When Ba2AsVO6 (No. 123) is calculated with GGA-PBE, the total spin moment is 0.18 μB/formula unit. We ran GGA-PBE on V9Ga2Sn (Pmmm) and found that its total spin moment is 0.07 μB/formula unit. We ran r2SCAN+rVV10 on IrO7N2 (No. 11) and found that its total spin moment is 0.00 μB/formula unit. We ran PBEsol+SOC on Al3NiFe2 (No. 123) (remark: another spin order may be lower) and found that its total spin moment is 0.86 μB/formula unit. When InCo4O8 (No. 12) is calculated with r2SCAN+U, the total spin moment is 0.00 μB/formula unit. When ReLiO4 (No. 63) is calculated with HSE06, the total spin moment is 0.00 μB/formula unit. We ran r2SCAN+U on FrMnF4·2H2O (No. 15) and found that its total spin moment is 4.00 μB/formula unit. We ran r²SCAN on SmO2H (No. 160) (remark: 4f moments left out) and found that its total spin moment is 0.00 μB/formula unit. We ran r²SCAN on Rh3Sc (No. 221) and found that its total spin moment is 0.00 μB/formula unit. We ran r²SCAN on MgBO2F (No. 29) and found that its total spin moment is 0.00 μB/formula unit. When HgPdRa (No. 194) is calculated with GGA-PBE, the total spin moment is 0.00 μB/formula unit. We ran GGA-PBEsol on Cu4Ni4Pd (No. 139) (remark: other calculations of this phase find no net moment) and found that its total spin moment is 1.23 μB/formula unit. We ran optB86b-vdW on TaTeSe4 (No. 36) and found that its total spin moment is 0.00 μB/formula unit. We ran r2SCAN+rVV10 on Ga2Ru (No. 139) and found that its total spin moment is 0.00 μB/formula unit. When CsICl4 (No. 15) is calculated with r2SCAN+rVV10, the total spin moment is 0.00 μB/formula unit. When Cr2VO6 (No. 136) is calculated with GGA-PBEsol, the total spin moment is 5.00 μB/formula unit. When Sr2YSi6 (I41/amd) is calculated with r²SCAN, the total spin moment is 0.00 μB/formula unit. We ran r²SCAN on AlPdMg (No. 129) and found that its total spin moment is 0.00 μB/formula unit. We ran r²SCAN on half-Heusler SnInLi and found that its total spin moment is 0.00 μB/formula unit. We ran r²SCAN on Nb8Lu8O31 (No. 1) and found that its total spin moment is 0.00 μB/formula unit. We ran HSE06 on Pb3WN4 (R3m) and found that its total spin moment is 0.00 μB/formula unit. When Al3CrO6 (No. 146) is calculated with HSE06 (remark: other calculations of this phase find no net moment), the total spin moment is 3.0 μB/formula unit. We ran r2SCAN+rVV10 on CsAg2SnCl8 (P-1) and found that its total spin moment is 0.00 μB/formula unit. When PtOsMn6N2 (No. 123) is calculated with GGA-PBE (remark: doubtful; another spin order may be lower), the total spin moment is 11.68 μB/formula unit. We ran r²SCAN on Mo2CuRb2Br9 (No. 160) and found that its total spin moment is 0.00 μB/formula unit. When AgRuTaO5 (Imma) is calculated with r²SCAN, the total spin moment is 0.00 μB/formula unit. We ran GGA-PBE on Co3Cr3C (No. 227) and found that its total spin moment is 3.32 μB/formula unit. We ran GGA-PBE on Fe3Ta (No. 225) and found that its total spin moment is 5.03 μB/formula unit. We ran GGA-PBE on CrKAs2O7 (No. 5) (remark: another spin order may be lower) and found that its total spin moment is 3.00 μB/formula unit. When La2SiO4 (No. 2) is calculated with r²SCAN, the total spin moment is 0.00 μB/formula unit. When VO2(B) (No. 12) is calculated with HSE06 (remark: the magnetic order is undecided), the total spin moment is 0.00 μB/formula unit. We ran r²SCAN on Ca2SrTeO6 (No. 4) and found that its total spin moment is 0.00 μB/formula unit.